Calculated properties

| formula | space group | functional | conventional cell volume [Å³] | number of formula units Z |
|---|---|---|---|---|
| NaLiHfF6 | P312 | OFR2 | 108.5 | 1 |